{"compound": "NbBa5N5", "space_group": "Pbcm, no. 57", "method": "r2SCAN", "average Bader volume per Ba atom [Å³]": 26.6, "average Bader volume per Nb atom [Å³]": 12.8, "average Bader volume per N atom [Å³]": 19.7}
{"compound": "Pd5Al", "space_group": "P4/mmm", "method": "PBEsol", "volumetric mass density [g/cc]": 10.79, "avg. NN distance r_NN [Å]": 2.644, "unit-cell parameter a [Å]": 2.807, "unit-cell edge length c [Å]": 10.92, "average Pd-site bond length (12 nearest neighbors) [Å]": 2.752}